Formula	Space group	Method	Remark	Result
orthorhombic tantalum dioxide	Pbca	r²SCAN + SOC	The undoped crystal's own electrons and holes change the coefficient by 10 μV/K or more up to 10²¹ per cm³ at 300 K, up to 10²¹ at 600 K and up to 10²¹ at 900 K, and the second set's often at heavier doping and lower temperature too. Those values, of which some even have their sign reversed, hang on the overlap, and on giving electrons and holes the same relaxation time. r2SCAN can close a real gap	undoped Seebeck coefficient α at 300 K (scattering rate ∝ DOS) -73 uV/K; undoped Seebeck coefficient α at 600 K (scattering rate ∝ DOS) -78 uV/K; undoped Seebeck coefficient α at 900 K (scattering rate ∝ DOS) -80 uV/K
cubic platinum indium oxide PtIn8O8	Fm-3m	r²SCAN + SOC	The undoped crystal's own electrons and holes change the coefficient by 10 μV/K or more up to 10¹⁸ per cm³ at 900 K, and the second set's often at heavier doping and lower temperature too. Those values hang on the gap, and on giving electrons and holes the same relaxation time. r2SCAN usually makes a gap too narrow. HSE06 gives these bands a gap of 1.66 eV	undoped Seebeck coefficient α at 900 K (scattering rate ∝ DOS) -496 uV/K
hexagonal lanthanum titanium arsenide La3TiAs5	P63/mcm	HSE06 + SOC	-	undoped Seebeck coefficient α at 300 K (scattering rate ∝ DOS) -7 uV/K; undoped Seebeck coefficient α at 600 K (scattering rate ∝ DOS) 12 uV/K; undoped Seebeck coefficient α at 900 K (scattering rate ∝ DOS) 24 uV/K
monoclinic Ba2ZnSbP	P21/m	r²SCAN + SOC	The undoped crystal's own electrons and holes change the coefficient by 10 μV/K or more up to 10¹⁸ per cm³ at 600 K and up to 10¹⁹ at 900 K, and the second set's often at heavier doping and lower temperature too. Those values hang on the gap, and on giving electrons and holes the same relaxation time. r2SCAN usually makes a gap too narrow. HSE06 gives these bands a gap of 0.92 eV	undoped Seebeck coefficient α at 600 K (scattering rate ∝ DOS) 512 uV/K; undoped Seebeck coefficient α at 900 K (scattering rate ∝ DOS) 346 uV/K
monoclinic Sb2AsS2	C2/m	HSE06 + SOC	-	undoped Seebeck coefficient α at 300 K (scattering rate ∝ DOS) 45 uV/K; undoped Seebeck coefficient α at 600 K (scattering rate ∝ DOS) 41 uV/K; undoped Seebeck coefficient α at 900 K (scattering rate ∝ DOS) 28 uV/K
half-Heusler YNiBi	-	r²SCAN + SOC	The undoped crystal's own electrons and holes change the coefficient by 10 μV/K or more up to 10¹⁸ per cm³ at 300 K, up to 10¹⁹ at 600 K and up to 10²⁰ at 900 K, and the second set's often at heavier doping and lower temperature too. Those values, of which some even have their sign reversed, hang on the gap, and on giving electrons and holes the same relaxation time. HSE06 gives these bands a gap of 0.17 eV	undoped Seebeck coefficient α at 300 K (scattering rate ∝ DOS) 358 uV/K; undoped Seebeck coefficient α at 600 K (scattering rate ∝ DOS) 190 uV/K; undoped Seebeck coefficient α at 900 K (scattering rate ∝ DOS) 128 uV/K
orthorhombic barium copper phosphide BaCu2P4	Fddd	HSE06 + SOC	-	undoped Seebeck coefficient α at 300 K (scattering rate ∝ DOS) 8 uV/K; undoped Seebeck coefficient α at 600 K (scattering rate ∝ DOS) 10 uV/K; undoped Seebeck coefficient α at 900 K (scattering rate ∝ DOS) 6 uV/K
tetragonal zirconium platinum aluminum antimonide Zr2Pt2AlSb	I-42d	HSE06 + SOC	-	undoped Seebeck coefficient α at 900 K (scattering rate ∝ DOS) -496 uV/K
cubic cadmium oxide	F-43m	r²SCAN + SOC	The undoped crystal's own electrons and holes change the coefficient by 10 μV/K or more up to 10¹⁹ per cm³ at 300 K, up to 10²⁰ at 600 K and up to 10²⁰ at 900 K, and the second set's often at heavier doping and lower temperature too. Those values, of which some even have their sign reversed, hang on the gap, and on giving electrons and holes the same relaxation time. r2SCAN usually makes a gap too narrow. HSE06 gives these bands a gap of 0.97 eV	undoped Seebeck coefficient α at 300 K (scattering rate ∝ DOS) -18 uV/K; undoped Seebeck coefficient α at 600 K (scattering rate ∝ DOS) -19 uV/K; undoped Seebeck coefficient α at 900 K (scattering rate ∝ DOS) -23 uV/K
tetragonal BaSe2S	P-421m	HSE06 + SOC	-	undoped Seebeck coefficient α at 900 K (scattering rate ∝ DOS) -1007 uV/K
orthorhombic BaNi2P4	-	r²SCAN + SOC	The undoped crystal's own electrons and holes change the coefficient by 10 μV/K or more up to 10²¹ per cm³ at 300 K, up to 10²¹ at 600 K and up to 10²¹ at 900 K, and the second set's often at heavier doping and lower temperature too. Those values hang on the overlap, and on giving electrons and holes the same relaxation time. r2SCAN can close a real gap. HSE06 gives these bands no gap	undoped Seebeck coefficient α at 300 K (scattering rate ∝ DOS) 0 uV/K; undoped Seebeck coefficient α at 600 K (scattering rate ∝ DOS) -3 uV/K; undoped Seebeck coefficient α at 900 K (scattering rate ∝ DOS) -5 uV/K
hexagonal calcium copper phosphide CaCuP	P63/mmc	HSE06 + SOC	-	undoped Seebeck coefficient α at 300 K (scattering rate ∝ DOS) 669 uV/K; undoped Seebeck coefficient α at 600 K (scattering rate ∝ DOS) 357 uV/K; undoped Seebeck coefficient α at 900 K (scattering rate ∝ DOS) 254 uV/K
tetragonal Ag2AuAsS4	I-4	r²SCAN + SOC	The undoped crystal's own electrons and holes change the coefficient by 10 μV/K or more up to 10¹⁸ per cm³ at 300 K, up to 10¹⁹ at 600 K and up to 10²⁰ at 900 K, and the second set's often at heavier doping and lower temperature too. Those values, of which some even have their sign reversed, hang on the gap, and on giving electrons and holes the same relaxation time. r2SCAN usually makes a gap too narrow. HSE06 gives these bands a gap of 0.83 eV	undoped Seebeck coefficient α at 300 K (scattering rate ∝ DOS) -298 uV/K; undoped Seebeck coefficient α at 600 K (scattering rate ∝ DOS) -125 uV/K; undoped Seebeck coefficient α at 900 K (scattering rate ∝ DOS) -78 uV/K
orthorhombic lithium barium germanide LiBaGe2	Pnma	HSE06 + SOC	-	undoped Seebeck coefficient α at 300 K (scattering rate ∝ DOS) 15 uV/K; undoped Seebeck coefficient α at 600 K (scattering rate ∝ DOS) 20 uV/K; undoped Seebeck coefficient α at 900 K (scattering rate ∝ DOS) 20 uV/K
PdGeO4	C2/m	r²SCAN + SOC	-	undoped Seebeck coefficient α at 900 K (scattering rate ∝ DOS) -732 uV/K
tetragonal lithium monosilicide	I41/a	r²SCAN + SOC	The undoped crystal's own electrons and holes change the coefficient by 10 μV/K or more up to 10¹⁹ per cm³ at 300 K, up to 10²⁰ at 600 K and up to 10²⁰ at 900 K, and the second set's often at heavier doping and lower temperature too. Those values, of which some even have their sign reversed, hang on the gap, and on giving electrons and holes the same relaxation time. r2SCAN usually makes a gap too narrow. HSE06 gives these bands a gap of 0.23 eV	undoped Seebeck coefficient α at 300 K (scattering rate ∝ DOS) 54 uV/K; undoped Seebeck coefficient α at 600 K (scattering rate ∝ DOS) 22 uV/K; undoped Seebeck coefficient α at 900 K (scattering rate ∝ DOS) 16 uV/K
Sr3Al2P4	C2/c	HSE06 + SOC	-	undoped Seebeck coefficient α at 900 K (scattering rate ∝ DOS) 503 uV/K
monoclinic BiAs3S6	P21/m	HSE06 + SOC	-	undoped Seebeck coefficient α at 600 K (scattering rate ∝ DOS) -823 uV/K; undoped Seebeck coefficient α at 900 K (scattering rate ∝ DOS) -576 uV/K
rhombohedral GeAs2Se4	R-3m	r²SCAN + SOC	The undoped crystal's own electrons and holes change the coefficient by 10 μV/K or more up to 10¹⁸ per cm³ at 600 K and up to 10¹⁹ at 900 K, and the second set's often at heavier doping and lower temperature too. Those values, of which some even have their sign reversed, hang on the gap, and on giving electrons and holes the same relaxation time. r2SCAN usually makes a gap too narrow. HSE06 gives these bands a gap of 0.75 eV	undoped Seebeck coefficient α at 300 K (scattering rate ∝ DOS) -789 uV/K; undoped Seebeck coefficient α at 600 K (scattering rate ∝ DOS) -367 uV/K; undoped Seebeck coefficient α at 900 K (scattering rate ∝ DOS) -241 uV/K
Ba2ZnN2	I4/mmm	r²SCAN + SOC	The undoped crystal's own electrons and holes change the coefficient by 10 μV/K or more up to 10¹⁸ per cm³ at 600 K and up to 10¹⁹ at 900 K, and the second set's often at heavier doping and lower temperature too. Those values, of which some even have their sign reversed, hang on the gap, and on giving electrons and holes the same relaxation time. r2SCAN usually makes a gap too narrow. HSE06 gives these bands a gap of 1.21 eV	undoped Seebeck coefficient α at 600 K (scattering rate ∝ DOS) -330 uV/K; undoped Seebeck coefficient α at 900 K (scattering rate ∝ DOS) -336 uV/K
orthorhombic tritin tetroxide	Pbam	r²SCAN + SOC	The undoped crystal's own electrons and holes change the coefficient by 10 μV/K or more up to 10¹⁸ per cm³ at 900 K, and the second set's often at heavier doping and lower temperature too. Those values hang on the gap, and on giving electrons and holes the same relaxation time. r2SCAN usually makes a gap too narrow. HSE06 gives these bands a gap of 1.77 eV	undoped Seebeck coefficient α at 900 K (scattering rate ∝ DOS) -174 uV/K
tetragonal hafnium iron palladium antimonide Hf2FePdSb2	I-42d	r²SCAN + SOC	The undoped crystal's own electrons and holes change the coefficient by 10 μV/K or more up to 10¹⁹ per cm³ at 900 K, and the second set's often at heavier doping and lower temperature too. Those values hang on the gap, and on giving electrons and holes the same relaxation time. HSE06 gives these bands a gap of 1.20 eV	undoped Seebeck coefficient α at 600 K (scattering rate ∝ DOS) -682 uV/K; undoped Seebeck coefficient α at 900 K (scattering rate ∝ DOS) -462 uV/K
tetragonal Cu2BeGeS4	I-42m	r²SCAN + SOC	The undoped crystal's own electrons and holes change the coefficient by 10 μV/K or more up to 10¹⁸ per cm³ at 600 K and up to 10¹⁹ at 900 K, and the second set's often at heavier doping and lower temperature too. Those values, of which some even have their sign reversed, hang on the gap, and on giving electrons and holes the same relaxation time. r2SCAN usually makes a gap too narrow. HSE06 gives these bands a gap of 1.53 eV	undoped Seebeck coefficient α at 600 K (scattering rate ∝ DOS) -383 uV/K; undoped Seebeck coefficient α at 900 K (scattering rate ∝ DOS) -287 uV/K
AgBiCr2O8	I-4	r²SCAN + SOC	The undoped crystal's own electrons and holes change the coefficient by 10 μV/K or more up to 10¹⁹ per cm³ at 900 K, and the second set's often at heavier doping and lower temperature too. Those values hang on the gap, and on giving electrons and holes the same relaxation time. r2SCAN usually makes a gap too narrow. HSE06 gives these bands a gap of 2.28 eV; The holes are so heavy that they may hop rather than move in bands, which the calculation assumes	undoped Seebeck coefficient α at 900 K (scattering rate ∝ DOS) -716 uV/K
tetragonal mercury zinc selenide HgZnSe2	I-42d	HSE06 + SOC	-	undoped Seebeck coefficient α at 600 K (scattering rate ∝ DOS) -761 uV/K; undoped Seebeck coefficient α at 900 K (scattering rate ∝ DOS) -499 uV/K
Ag3PSe4	Pmn21	HSE06 + SOC	-	undoped Seebeck coefficient α at 900 K (scattering rate ∝ DOS) -752 uV/K
CsCl-type TiFe	-	r²SCAN + SOC	The undoped crystal's own electrons and holes change the coefficient by 10 μV/K or more up to 10²¹ per cm³ at 300 K, up to 10²¹ at 600 K and up to 10²¹ at 900 K, and the second set's often at heavier doping and lower temperature too. Those values hang on the overlap, and on giving electrons and holes the same relaxation time. HSE06 gives these bands no gap	undoped Seebeck coefficient α at 300 K (scattering rate ∝ DOS) 6 uV/K; undoped Seebeck coefficient α at 600 K (scattering rate ∝ DOS) 11 uV/K; undoped Seebeck coefficient α at 900 K (scattering rate ∝ DOS) 18 uV/K
triclinic Cu2C3S3	P-1	r²SCAN + SOC	The undoped crystal's own electrons and holes change the coefficient by 10 μV/K or more up to 10²¹ per cm³ at 300 K, up to 10²¹ at 600 K and up to 10²¹ at 900 K, and the second set's often at heavier doping and lower temperature too. Those values, of which some even have their sign reversed, hang on the overlap, and on giving electrons and holes the same relaxation time. r2SCAN can close a real gap. HSE06 gives these bands no gap	undoped Seebeck coefficient α at 300 K (scattering rate ∝ DOS) -20 uV/K; undoped Seebeck coefficient α at 600 K (scattering rate ∝ DOS) -39 uV/K; undoped Seebeck coefficient α at 900 K (scattering rate ∝ DOS) -49 uV/K
orthorhombic Ag2HgSnTe2Se2	Fmm2	r²SCAN + SOC	The undoped crystal's own electrons and holes change the coefficient by 10 μV/K or more up to 10¹⁹ per cm³ at 300 K, up to 10²⁰ at 600 K and up to 10²⁰ at 900 K, and the second set's often at heavier doping and lower temperature too. Those values, of which some even have their sign reversed, hang on the overlap, and on giving electrons and holes the same relaxation time. r2SCAN can close a real gap. HSE06 gives these bands a gap of 0.12 eV	undoped Seebeck coefficient α at 300 K (scattering rate ∝ DOS) -71 uV/K; undoped Seebeck coefficient α at 600 K (scattering rate ∝ DOS) -90 uV/K; undoped Seebeck coefficient α at 900 K (scattering rate ∝ DOS) -85 uV/K
Ba2CaP2	P21/c	r²SCAN + SOC	-	undoped Seebeck coefficient α at 900 K (scattering rate ∝ DOS) -948 uV/K